Computed values

According to r2SCAN, MnGa in Pmma has a shear elastic modulus of 61 GPa and a Young modulus of 151 GPa.
At the r²SCAN+U level, CoSc₂TiO₆ in R3 (at 600 K) shows a κ_L along a of 4.2 W/m·K, a phonon thermal conductivity along b of 4.2 W/m·K and a κ_L along c of 4.0 W/m·K.
At the HSE06 level, MgCd₃S₂Se₂ in Pm shows a CBM effective mass of 0.17 m0.
At the r²SCAN+rVV10 level, a Mg(0001) contact to WSe₂ monolayer shows an unrelaxed work of adhesion of 0.335 J/m^2, a sheet-to-surface distance of 3.15 Å, a WF of the contact of 3.94 eV and an E_vac(with sheet) − E_vac(without sheet) of 0.202 eV.
At the r²SCAN+rVV10 level, the (011) surface of YMgScSe₄ in Imma (top layer half a plane of Y, then Mg) shows a perpendicular relaxation of the outermost yttrium atoms away from the slab's central plane of -0.38 Å.
At the r2SCAN level, Sc₃IrAl₃Ge₂ in P6̄2m shows an average interband ε₂ between 800 and 2500 nm of 13.
At the r2SCAN level, In2Al4N3Sb3 in P3m1 (remark: without LO-TO splitting) shows a highest phonon wavenumber at q = 0 (without LO–TO splitting) of 697 1/cm.
According to r2SCAN, Ni₈PtGe₂ in Immm has a T_Curie of 7.6 K, a mean-field ordering temperature of 13 K, a θ_CW of 13 K and a magnon bandwidth of 77 meV.
At the r²SCAN+U level, Mg₆CrVO₈ in P4/mmm shows a ⟨V_Bader⟩(Mg) of 4.5 Å^3, a ⟨V_Bader⟩(Cr) of 9.0 Å^3, a ⟨V_Bader⟩(V) of 9.4 Å^3 and a ⟨V_Bader⟩(O) of 13.5 Å^3.
At the HSE06 level, the (010) surface of CrPd₂Au₆ in C2/m (7.9 Å film) (remark: not the ground state) shows a work function Φ of 4.9 eV.
According to r2SCAN, Cs₂PtTeO₆ in P3̄m1 (at 300 K) has a volumetric specific heat at constant volume of 1.67 MJ/(m³ K) and a cubic force at classical thermal amplitudes (% of harmonic) of 15.
According to PBEsol, TaRe₃ in P2/m (remark: without LO-TO splitting) has a highest phonon wavenumber at q = 0 (without LO–TO splitting) of 207 1/cm.